Simulation summary

Crystal  Space group  Theory  net magnetic moment μ [μB/atom]
La₈Ga₁₆O₃₅S  Cm, monoclinic  r2SCANh  0.00